First-principles data

Within r2SCAN+D3, beta-manganous sulfide (F-43m, #216) is found to have a volume of the unit cell of 166.8 Å³, a number of atoms in the cell of 8 and a volume per atom of 20.85 Å³.
Within r2SCAN+rVV10, Na<sub>5</sub>AuBi<sub>2</sub> (I4/mcm, #140) is found to have a unit cell volume (Z = 4) of 872.0 Å³.
Within DFT (PBEsol), MnRhPd<sub>6</sub> (Fmmm, #69) is found to have a volume of the conventional unit cell (32 atoms) of 457.1 Å³.
BaGa<sub>2</sub>Al<sub>4</sub> (Cmmm, #65) was studied in DFT (LDA), where its unit cell volume equals 282.6 Å³, its number of atoms in the cell equals 14 and its volume per atom equals 20.19 Å³.